{"formula": "Lu3Ni2Ga4", "sg": "P-6, no. 174", "xc": "r2SCAN meta-GGA", "magnetic moment [μB/formula unit]": 0.00}
{"formula": "Nb2Mn3Ga", "sg": "P63/mmc, no. 194", "xc": "GGA-PBE", "net moment [μB/formula unit]": 0.00}
{"formula": "ReCo7Pd24", "sg": "Pm-3m, no. 221", "xc": "r2SCAN meta-GGA", "total magnetization [μB per formula unit]": 23.38}
{"formula": "Tl2ZnSiTe4", "sg": "I-42m, no. 121", "xc": "r2SCAN+rVV10", "total spin moment [μB per formula unit]": 0.00}
{"formula": "BaRuF5", "sg": "P21/c", "xc": "r2SCAN meta-GGA", "remark": "the magnetic order is undecided", "net magnetic moment [μB per formula unit]": 1.00}
{"formula": "CrTiTaC3", "sg": "Imm2, no. 44", "xc": "r2SCAN meta-GGA", "remark": "another spin order may be lower", "net magnetic moment [μB/formula unit]": 2.37}
{"formula": "Mg4RhAu", "sg": "I4/mcm", "xc": "GGA-PBE", "net magnetic moment [μB/formula unit]": 0.00}
{"formula": "sulvanite-type copper niobium sulfide", "xc": "r2SCANh", "net magnetic moment per f.u. [μ_B]": 0.00}
{"formula": "CePt", "sg": "Cmcm, no. 63", "xc": "PBE0", "total magnetic moment per formula unit [μB]": 1.21}
{"formula": "Ti5CuGa3", "sg": "P63/mcm, no. 193", "xc": "r2SCAN meta-GGA", "remark": "the magnetic order is undecided", "magnetic moment per formula unit [μB]": 0.00}
{"formula": "AcZnI", "sg": "P-3m1", "xc": "r2SCAN+rVV10", "total spin moment per formula unit [μB]": 0.00}
{"formula": "Ag2CdIn2S5", "sg": "C2221, no. 20", "xc": "r2SCAN meta-GGA", "net magnetic moment [μB/formula unit]": 0.00}
{"formula": "MnMoF6", "sg": "P63/mmc, no. 194", "xc": "r2SCAN meta-GGA", "remark": "another spin order may be lower", "net magnetic moment per f.u. [μ_B]": 7.00}
{"formula": "Cu2HgSnTe2Se2", "sg": "Fmm2", "xc": "r2SCAN+rVV10", "total spin moment [μB/formula unit]": 0.00}
{"formula": "MgZrNi2Bi2", "sg": "P-4m2, no. 115", "xc": "r2SCAN meta-GGA", "total magnetic moment [μB/formula unit]": 0.00}
{"formula": "CePuCl5", "sg": "P21/m, no. 11", "xc": "r2SCAN+rVV10", "total magnetic moment [μB/formula unit]": 7.0}
{"formula": "UPt2Al3", "sg": "P6/mmm, no. 191", "xc": "r2SCAN meta-GGA", "remark": "not the ground state", "net magnetic moment [μB per formula unit]": 2.43}
{"formula": "EuAl2GeSn", "sg": "Pnma", "xc": "PBE+U", "remark": "another spin order may be lower", "magnetic moment per formula unit [μB]": 7.03}
{"formula": "BaNbV2O8", "sg": "C2/m, no. 12", "xc": "r2SCAN+U", "net moment [μB/formula unit]": 1.00}
{"formula": "LiPd2Sn", "sg": "Fm-3m", "xc": "r2SCAN meta-GGA", "magnetic moment [μB per formula unit]": 0.00}
{"formula": "boron subphosphide", "sg": "R-3m, no. 166", "xc": "GGA-PBE", "magnetic moment per formula unit [μB]": 0.00}
{"formula": "TaCo", "sg": "P4/mmm", "xc": "HLE17", "remark": "not the ground state", "magnetic moment [μB/formula unit]": 1.87}
{"formula": "Co3Ta2Te10", "sg": "C2/m, no. 12", "xc": "r2SCAN+rVV10", "net magnetic moment [μB per formula unit]": 0.00}
{"formula": "L21 ScNi2In", "xc": "r2SCAN meta-GGA", "magnetic moment [μB/formula unit]": 0.00}